DFT results

When Li4La3Ge4 (Immm) is calculated with r²SCAN+rVV10, the unit cell volume is 468.2 Å³ and the number of formula units Z is 2.